At the r²SCAN+rVV10 level, orthorhombic zirconium cobalt nickel phosphide (ZrCoNi2P) in Pmm2 (remark: the magnetic order is undecided) shows a maximum magnetic moment on an individual atom of 2.13 μ_B, a magnetisation μ_0M of 0.46 T, a magnitude of the spin polarization at the Fermi level of 33 % and an E(lowest non-FM order) − E(FM) of 0.0 meV per magnetic atom.

At the r²SCAN level, tetragonal thulium tantalum silicide (TmTaSi) in P4/nmm (remark: 4f moments left out) shows a maximum magnetic moment on an individual atom of 0.18 μ_B, a magnetisation μ_0M of 0.12 T and a magnitude of the spin polarization at the Fermi level of 25 %.

At the r²SCAN level, monoclinic ReSi17N24 in Pm shows a maximum magnetic moment on an individual atom of 0.39 μ_B, a magnetisation μ_0M of 0.00 T and an E(lowest non-FM order) − E(FM) of -1 meV per magnetic atom.

At the r²SCAN level, hexagonal barium gallium molybdenum sulfide (BaGa2MoS6) in P63/mcm (remark: the magnetic order is undecided) shows a maximum magnetic moment on an individual atom of 1.22 μ_B, a magnetisation μ_0M of 0.00 T and a magnitude of the spin polarization at the Fermi level of 0.00 %.

According to r²SCAN, NaLaGd6Zr2N10 in P-6m2 (remark: the magnetic order is undecided) has a maximum magnetic moment on an individual atom of 6.92 μ_B, a magnetisation μ_0M of 1.64 T and an E(lowest non-FM order) − E(FM) of 0.0 meV per magnetic atom.

At the r²SCAN level, orthorhombic PmUSn3 intermetallic in Pmma (remark: 4f moments left out) shows a maximum magnetic moment on an individual atom of 2.56 μ_B, a magnetisation μ_0M of 0.00 T and a magnitude of the spin polarization at the Fermi level of 0.00 %.

According to r²SCAN, Ti2Fe7Al2Si in Immm has a maximum magnetic moment on an individual atom of 2.58 μ_B, a magnetisation μ_0M of 0.00 T, a magnitude of the spin polarization at the Fermi level of 0.00 % and an E(lowest non-FM order) − E(FM) of -19 meV per magnetic atom.

At the r²SCAN level, SrGdSiN3 in Cmce shows a maximum magnetic moment on an individual atom of 6.88 μ_B, a magnetisation μ_0M of 0.00 T and an E(lowest non-FM order) − E(FM) of -2 meV per magnetic atom.

At the r²SCAN level, orthorhombic Co5Mn7Po2 in Amm2 shows a maximum magnetic moment on an individual atom of 3.75 μ_B and an E(lowest non-FM order) − E(FM) of -86 meV per magnetic atom.

According to r²SCAN, Ga2TiO2 in P2/c (remark: the magnetic order is undecided) has a maximum magnetic moment on an individual atom of 0.07 μ_B, a magnetisation μ_0M of 0.01 T, a magnitude of the spin polarization at the Fermi level of 41 % and an E(lowest non-FM order) − E(FM) of 1 meV per magnetic atom.

According to r²SCAN+U, BiCo3O8 in P41 has a maximum magnetic moment on an individual atom of 0.97 μ_B, a magnetisation μ_0M of 0.00 T and an E(lowest non-FM order) − E(FM) of -16 meV per magnetic atom.

At the r²SCAN+U level, Ni12FeO13 in R-3 shows a maximum magnetic moment on an individual atom of 3.41 μ_B, a magnetisation μ_0M of 0.00 T and an E(lowest non-FM order) − E(FM) of -104 meV per magnetic atom.

According to r²SCAN, MnSc2N2 in I4/mmm (remark: the magnetic order is undecided) has a maximum magnetic moment on an individual atom of 2.94 μ_B, a magnetisation μ_0M of 0.00 T, a magnitude of the spin polarization at the Fermi level of 0.00 % and an E(lowest non-FM order) − E(FM) of -1.5 meV per magnetic atom.

At the r²SCAN+rVV10 level, trigonal Al3CO2 in P3 shows a maximum magnetic moment on an individual atom of 0.06 μ_B and a magnitude of the spin polarization at the Fermi level of 29 %.

At the r²SCAN+rVV10 level, rhombohedral actinium iridium oxide (Ac6IrO12) in R-3 (remark: the magnetic order is undecided) shows a maximum magnetic moment on an individual atom of 1.23 μ_B and a magnetisation μ_0M of 0.11 T.

According to r²SCAN+U, rhombohedral barium hypomanganate in R-3m has a maximum magnetic moment on an individual atom of 1.53 μ_B, a magnetisation μ_0M of 0.00 T and an E(lowest non-FM order) − E(FM) of -2 meV per magnetic atom.

According to r²SCAN, trigonal barium manganese sulfide (BaMn3S4) in P3121 (remark: the magnetic order is undecided) has a maximum magnetic moment on an individual atom of 4.17 μ_B, a magnetisation μ_0M of 0.10 T and an E(lowest non-FM order) − E(FM) of -152 meV per magnetic atom.

At the r²SCAN level, hexagonal Nb2MnFe3 intermetallic in P63/mmc shows a maximum magnetic moment on an individual atom of 2.79 μ_B, a magnetisation μ_0M of 0.30 T, a magnitude of the spin polarization at the Fermi level of 5 % and an E(lowest non-FM order) − E(FM) of -48 meV per magnetic atom.

According to r²SCAN+rVV10, monoclinic RuGa2OS2 in Cm has a maximum magnetic moment on an individual atom of 0.64 μ_B, a magnetisation μ_0M of 0.00 T, a magnitude of the spin polarization at the Fermi level of 0.00 % and an E(lowest non-FM order) − E(FM) of -21 meV per magnetic atom.

According to r²SCAN, cubic manganese silicide (Mn4Si) in Pm-3m has a maximum magnetic moment on an individual atom of 4.89 μ_B, a magnetisation μ_0M of 0.76 T, a magnitude of the spin polarization at the Fermi level of 9 % and an E(lowest non-FM order) − E(FM) of -133 meV per magnetic atom.

At the r²SCAN level, orthorhombic cerium palladium silicide (Ce3Pd5Si) in Imma (remark: the magnetic order is undecided) shows a maximum magnetic moment on an individual atom of 0.94 μ_B, a magnetisation μ_0M of 0.06 T, a magnitude of the spin polarization at the Fermi level of 13 % and an E(lowest non-FM order) − E(FM) of -2 meV per magnetic atom.

According to r²SCAN+U, orthorhombic NiLiOF in Pmc21 has a maximum magnetic moment on an individual atom of 1.68 μ_B, a magnetisation μ_0M of 0.00 T and an E(lowest non-FM order) − E(FM) of -10 meV per magnetic atom.

According to r²SCAN, trigonal Fe3Ru3Ag intermetallic in P3m1 (remark: the magnetic order is undecided) has a maximum magnetic moment on an individual atom of 3.06 μ_B, a magnetisation μ_0M of 1.04 T, a magnitude of the spin polarization at the Fermi level of 40 % and an E(lowest non-FM order) − E(FM) of 2 meV per magnetic atom.

At the r²SCAN level, rhombohedral Y5Ni2Rh3 intermetallic in R-3m (remark: the magnetic order is undecided) shows a maximum magnetic moment on an individual atom of 0.26 μ_B, a magnetisation μ_0M of 0.00 T, a magnitude of the spin polarization at the Fermi level of 0.00 % and an E(lowest non-FM order) − E(FM) of -3 meV per magnetic atom.